crystal & space group & system & functional & remark & result \\
\hline
hexagonal BaPd$_2$Sn & P6$_3$/mmc & - & DFT (r2SCAN) & - & E_above_hull 25 meV per atom; cohesive energy 4.11 eV atom⁻¹; density of states at the Fermi energy 0.58 per eV per atom; unrenormalized Sommerfeld coefficient γ$_0$ 5.44 mJ/(mol K²); density 7.48 g/cm³; formation enthalpy with spin-orbit coupling -0.727 eV atom⁻¹ \\
trigonal Sc$_2$TaC$_2$ & P$\bar{3}$m1 & - & a learned potential, harmonic, at constant volume, on a structure that the potential relaxed and DFT didn't & - & harmonic vibrational heat capacity at T = 298 K using a machine-learning force field (MLFF) 94.0 J/(mol K) \\
monoclinic Cu$_3$Ti$_8$S$_{16}$ & C2/m & - & DFT (r2SCAN) & - & E_above_hull 39 meV per atom; cohesive energy 4.92 eV atom⁻¹; density of states at the Fermi energy 0.42 per eV per atom; unrenormalized Sommerfeld coefficient γ$_0$ 26.7 mJ/(mol K²); density 3.82 g/cm³ \\
tetragonal TiPd$_6$In & P4/mmm & - & DFT (r2SCAN) & - & E_above_hull 0.0 meV per atom; cohesive energy 4.56 eV atom⁻¹; density of states at the Fermi energy 0.34 per eV per atom; unrenormalized Sommerfeld coefficient γ$_0$ 6.48 mJ/(mol K²); density 10.82 g/cm³ \\
monoclinic MgFeGe$_2$O$_6$ & C2/c & - & r2SCAN+U & - & heat capacity at 50 K and constant volume 19 J/(mol K); heat capacity at 100 K and constant volume 67 J/(mol K); heat capacity at 200 K and constant volume 141 J/(mol K); heat capacity at 298 K and constant volume 182 J/(mol K); heat capacity at 600 K and constant volume 227 J/(mol K); heat capacity at 1000 K and constant volume 241 J/(mol K) \\
cubic NbCoNiAl & P$\bar{4}$3m & - & PBEsol+DMFT & - & Sommerfeld coefficient γ 21.292 mJ/(mol K²) \\
cubic Mn$_7$Co & Im$\bar{3}$m & - & DFT (r2SCAN) & - & E_above_hull 66 meV per atom; cohesive energy 3.44 eV atom⁻¹; density of states at the Fermi energy 0.85 per eV per atom; unrenormalized Sommerfeld coefficient γ$_0$ 16.00 mJ/(mol K²); density 6.61 g/cm³ \\
orthorhombic LiCaGe$_2$ & Pnma & - & ab initio molecular dynamics (r2SCAN, at a learned potential's melting point) & - & enthalpy of fusion from ab initio molecular dynamics 77.6 kJ/mol; relative volume change upon fusion 5.6 %; mean atomic volume of the crystal at the computed melting point from first-principles molecular dynamics 22.59 Å³ per atom; density ρ in the molten state at the predicted melting temperature (ab initio MD) 3.35 g/cm³; liquid-phase Fermi-level DOS from first-principles molecular dynamics at the computed melting point 0.33 per eV and atom \\
monoclinic BaIrAuBi$_2$ & P2$_1$/m & - & r2SCAN+rVV10 & - & E_above_hull 109 meV per atom; cohesive energy 4.21 eV atom⁻¹; density of states at the Fermi energy 0.47 per eV per atom; unrenormalized Sommerfeld coefficient γ$_0$ 5.50 mJ/(mol K²); density 11.87 g/cm³; formation enthalpy with spin-orbit coupling -0.405 eV atom⁻¹ \\
TaMo2N & C2/m & - & PBEsol+DMFT & - & Sommerfeld coefficient γ 5.488 mJ/(mol K²) \\
tetragonal Ba$_2$MnO$_3$F & P4/nmm & - & r2SCAN+U & - & heat capacity at 50 K and constant volume 35.0 J/(mol K); heat capacity at 100 K and constant volume 84.7 J/(mol K); heat capacity at 200 K and constant volume 135.8 J/(mol K); heat capacity at 298 K and constant volume 154.7 J/(mol K); heat capacity at 600 K and constant volume 169.4 J/(mol K); heat capacity at 1000 K and constant volume 172.9 J/(mol K) \\
Heusler Fe$_2$CrAl & - & - & DFT (r2SCAN) & - & E_above_hull 176 meV per atom; cohesive energy 4.10 eV atom⁻¹; density of states at the Fermi energy 0.60 per eV per atom; unrenormalized Sommerfeld coefficient γ$_0$ 5.64 mJ/(mol K²); density 6.57 g/cm³ \\
monoclinic ordered In$_{0.75}$Ga$_{0.25}$N & Cm & - & DFT (r2SCAN) & - & heat capacity at 50 K and constant volume 7.8 J/(mol K); heat capacity at 100 K and constant volume 17.6 J/(mol K); heat capacity at 200 K and constant volume 30.2 J/(mol K); heat capacity at 298 K and constant volume 38.0 J/(mol K); heat capacity at 600 K and constant volume 46.2 J/(mol K); heat capacity at 1000 K and constant volume 48.6 J/(mol K) \\
hexagonal CaNi$_4$Ga$_6$ & P$\bar{6}$m2 & - & PBEsol+DMFT & - & Sommerfeld coefficient γ 11.36 mJ/(mol K²) \\
ZrNi4Al3 & R-3m & - & DFT (r2SCAN) & - & E_above_hull 65 meV per atom; cohesive energy 4.98 eV atom⁻¹; density of states at the Fermi energy 0.57 per eV per atom; unrenormalized Sommerfeld coefficient γ$_0$ 10.72 mJ/(mol K²); density 6.41 g/cm³ \\
Ga2AlCrS6 & C2/c & - & DFT (r2SCAN) & - & vibrational contribution to the entropy at 50 K 17 J/(mol K); vibrational contribution to the entropy at 100 K 67 J/(mol K); vibrational contribution to the entropy at 200 K 171 J/(mol K); vibrational contribution to the entropy at 298 K 253 J/(mol K); vibrational contribution to the entropy at 600 K 415 J/(mol K); vibrational contribution to the entropy at 1000 K 540 J/(mol K) \\
Cr4Cu2CN & Pmm2 & -1.5% uniaxial strain along [001] & PBEsol+DMFT & doubtful: differences from other cells or methods may come from unequal k-meshes, smearings or other settings & Sommerfeld coefficient γ 22.720 mJ/(mol K²) \\
InW2N5 & Pbam & - & PET-MAD, harmonic, on a structure that the potential relaxed and DFT didn't & - & upper-to-lower edge frequency ratio of the lowest phonon band gap (machine-learning potential, 1 if no gap) 1.11; zero-point energy from a machine-learned potential 71.5 meV per atom; MLIP vibrational entropy S$_{vib}$ at 298 K 170.4 J/(mol K) \\
rhombohedral Ta$_2$W$_3$Nb$_2$ & R$\bar{3}$m & - & PBEsol+DMFT & - & Sommerfeld coefficient γ 15.050 mJ/(mol K²) \\
hexagonal Fe$_6$Si$_2$B & P$\bar{6}$2m & - & DFT (r2SCAN) & - & vibrational contribution to the entropy at 50 K 8.1 J/(mol K); vibrational contribution to the entropy at 100 K 44.1 J/(mol K); vibrational contribution to the entropy at 200 K 131.4 J/(mol K); vibrational contribution to the entropy at 298 K 201.6 J/(mol K); vibrational contribution to the entropy at 600 K 345.6 J/(mol K); vibrational contribution to the entropy at 1000 K 457.2 J/(mol K) \\
HfTi₂AuN & P4/mmm, No. 123 & - & DFT (r2SCAN) & - & E_above_hull 16 meV per atom; cohesive energy 5.90 eV atom⁻¹; density of states at the Fermi energy 0.45 per eV per atom; unrenormalized Sommerfeld coefficient γ$_0$ 5.35 mJ/(mol K²); density 10.76 g/cm³; formation enthalpy with spin-orbit coupling -1.138 eV atom⁻¹ \\
SrMgPd2Si2 & P-3m1 & - & PBEsol+DMFT & - & Sommerfeld coefficient γ 5.688 mJ/(mol K²) \\
orthorhombic Ti$_2$Nb$_3$Zn$_3$ & Pmmm & - & DFT (r2SCAN) & - & E_above_hull 61 meV per atom; cohesive energy 4.25 eV atom⁻¹; density of states at the Fermi energy 0.65 per eV per atom; unrenormalized Sommerfeld coefficient γ$_0$ 12.16 mJ/(mol K²); density 7.34 g/cm³ \\
Ba4RhO6 & R-3c & - & DFT (r2SCAN) & - & heat capacity at 50 K and constant volume 65 J/(mol K); heat capacity at 100 K and constant volume 132 J/(mol K); heat capacity at 200 K and constant volume 209 J/(mol K); heat capacity at 298 K and constant volume 240 J/(mol K); heat capacity at 600 K and constant volume 265 J/(mol K); heat capacity at 1000 K and constant volume 271 J/(mol K) \\